According to DFT (r2SCAN), AgAlGe (#46) has a net magnetization of 0.00 μ_B/atom. At the DFT (r2SCAN) level, Ni2Pt3O8 (R-3m) shows a maximum local magnetic moment of 1.64 μB, a saturation magnetization of 0.00 T and an E(lowest non-FM order) − E(FM) of -109 meV per magnetic atom. At the DFT (r2SCAN) level, NiRhAl₂ (#123) shows an elastic modulus C13 of 161.0 GPa, an elastic modulus C33 of 257.0 GPa, an elastic modulus C44 of 127.1 GPa, a direction-averaged Drude plasma frequency of 5.416 eV, an intraband plasma energy for polarisation parallel to the basal plane of 5.569 eV and a c-axis Drude plasma frequency of 5.095 eV. According to r2SCAN+rVV10, K₂AuSb (#63) has a mass density of 5.02 g cm⁻³, an energy relative to the most stable decomposition products of -37 meV per atom and an atomisation energy per atom of 2.70 eV atom⁻¹. According to DFT (r2SCAN), TlLuSi₂O₇ (#5) has an average volume per atom of 12.7 Å3/atom. According to r2SCAN+rVV10, NaSrP (#216) has a formation energy from the elements of -0.97 eV atom⁻¹. At the hybrid DFT (HSE06) level, Cs₂RbCl₃F₁₂ (#12) shows a mass density of 3.19 g cm⁻³ and an energy relative to the most stable decomposition products of 21 meV per atom. At the DFT (PBE) level, CuMnCl₄ (#82) shows a mass density of 2.35 g cm⁻³, an energy relative to the most stable decomposition products of 6 meV per atom and an atomisation energy per atom of 3.02 eV atom⁻¹. At the PBEsol+DMFT at 600 K, paramagnetic level, KLaBiFeO6 (C2/c) (double counting: following, kelvin: 600) shows a DMFT-calculated electronic gap of the paramagnet of 0.8 eV, a largest long-lived local moment along one axis in paramagnetic DMFT of 4.6 μB and a maximum DMFT instantaneous local moment √⟨m_z²⟩ of 4.63 μB. At the DFT (r2SCAN) level, NpReB4 (Pbam) shows an average volume per atom of 10.4 Å3/atom. According to PET-OMAD, quasi-harmonic to first order (on a structure that the potential relaxed and DFT didn't), α-NbPt₃ has a mean linear thermal expansivity at 300 K calculated with a machine-learned force field (MLFF) of 10.6 ppm/°C, a linear thermal expansivity α averaged over 300–1000 K with a machine-learned force field of 10.9 ppm/°C, a MLIP-predicted coefficient of thermal expansion αa at 300 K of 7.7 ppm/°C, a b-axis CTE at 300 K (ML potential) of 12.4 ppm/°C and a coefficient of linear thermal expansion parallel to c at 300 K (machine learning force field) of 11.8 ppm/°C. According to DFT (r2SCAN), LiMnCl3 (P-1) has a formation energy from the elements of -1.78 eV atom⁻¹. At the r2SCAN with independent particles and HSE06's gap level, LaAl₂(BO₃)₃ (#150) (gap: HSE06, wavelength: 589, thickness: 500) shows an IPA optical dielectric constant of 2.98. According to an optimally tuned hybrid (PBE-based, with a spin-orbit correction), LiPbF3 (R3c) has a min. direct gap minus Eg (optimally tuned hybrid DFT) of 0.01 eV. At the DFT (r2SCAN) level, RbLaFe₄As₄ (#123) shows a mass density of 5.95 g cm⁻³, an atomisation energy per atom of 4.04 eV atom⁻¹ and a Fermi-level density of states of 0.29 per eV per atom. At the DFT (r2SCAN) level, Th₂Si(P₂O₇)₃ (#165) shows a formation energy from the elements of -2.80 eV atom⁻¹.